Calculated properties

[LDA] Ga3PBi2 (space group Imm2): unit cell volume = 317.1 Å³, number of atoms in the cell = 12
[r2SCAN+rVV10] C8H21O4PS (space group P-1): unit cell volume = 578.2 Å³, number of formula units Z = 2
[PBEsol] SnSi4C2Ge3 (space group Imm2): unit cell volume = 343.2 Å³, number of atoms in the cell = 20
[r2SCAN] CsBiO2 (space group C2/c): unit cell volume = 393.3 Å³, number of atoms in the cell = 16
[r2SCAN] rhombohedral double perovskite Ba2BiTaO6: unit cell volume (hexagonal axes) = 473.3 Å³, number of formula units Z = 3
[r2SCAN] Li5(O2)6 (space group P2/m): unit cell volume = 340.0 Å³, number of formula units Z = 2
[PET-MAD-S 1.6 (machine-learned potential)] Ag2AuSn4 (space group C2/m): unit cell volume (14 atoms) = 337.6 Å³
[PBEsol] TaNb2CN2 (space group P-6m2): unit cell volume = 64.97 Å³, number of formula units Z = 1
[r2SCAN+rVV10] ZrTiSnS6 (space group P3m1): unit cell volume (9 atoms) = 195.6 Å³
[r2SCAN] AlZrTe (space group P4/nmm): unit cell volume (Z = 2) = 138.3 Å³
[MACE-MPA-0 (machine-learned potential)] HfZrN (space group Cmmm): unit cell volume (Z = 4) = 190.7 Å³, volume per atom = 15.89 Å³
[r2SCAN+rVV10] RbCuZnI6 (space group P2): unit cell volume (9 atoms) = 361.8 Å³, volume per atom = 40.20 Å³
[PET-OMAD-S (machine-learned potential)] Cd2HgC3N6 (space group C2/m): unit cell volume = 319.5 Å³, number of atoms in the cell = 24, volume per atom = 13.31 Å³
[r2SCAN] CaSn3 (space group Pm-3m): unit cell volume = 106.5 Å³, number of formula units Z = 1
[HSE06] Ta3Ni (space group P4/mmm): unit cell volume = 64.64 Å³, number of formula units Z = 1
[PBE] TiRuAl2 (space group F-43m): unit cell volume (16 atoms) = 232.9 Å³
[r2SCAN+rVV10] Cs2LiAlCl6 (space group Fm-3m): unit cell volume (Z = 4) = 997.6 Å³
[PBE] Ni3Cu3Sn2 (space group R-3m): unit cell volume (hexagonal axes) = 330.0 Å³, number of atoms in the cell = 24
[PBE] CsGeI2Br (space group Pmmm): unit cell volume = 203.1 Å³, number of atoms in the cell = 5, volume per atom = 40.62 Å³
[HSE06] BaSr3H4N4 (space group Imm2): unit cell volume = 381.3 Å³, number of formula units Z = 2
[r2SCAN] HfZr2As3 (space group Immm): unit cell volume = 241.6 Å³, number of formula units Z = 2
[optB86b-vdW] Zn2GaAl3 (space group Cmcm): unit cell volume = 389.3 Å³, number of formula units Z = 4
[r2SCAN] Pt3Au5 (space group P2/m): unit cell volume = 134.2 Å³, number of formula units Z = 1
[MACE-MPA-0 (machine-learned potential)] Ni3Cu4 (space group I4/mmm): unit cell volume = 161.3 Å³, number of formula units Z = 2
[r2SCAN-L] Nb3Au (space group Pm-3n): unit cell volume (8 atoms) = 143.2 Å³
[r2SCAN+rVV10] Li3AgAt4 (space group I-42m): unit cell volume (16 atoms) = 572.3 Å³
[rVV10] TiTe3 (space group P21/m): unit cell volume = 227.4 Å³, number of atoms in the cell = 8
[MACE-MPA-0 (machine-learned potential)] AlAs: unit cell volume (Z = 4) = 187.0 Å³
[rigid-ion Morse (force field)] ZrGe2SiO8 (space group Pm): unit cell volume (12 atoms) = 119.4 Å³
[EAM (force field)] MgPd5Ag4 (space group P4/mmm) (remark: doubtful: it relaxed to a cell whose proportions differ from the given one's by over 8%): unit cell volume = 164.6 Å³, number of atoms in the cell = 10, volume per atom = 16.46 Å³
[r2SCAN+U] Hg2Ni3TeO8 (space group C2/m): unit cell volume = 391.2 Å³, number of atoms in the cell = 28
[PBEsol] Ga4B3N7 (space group R3m): unit cell volume (hexagonal axes, 42 atoms) = 377.0 Å³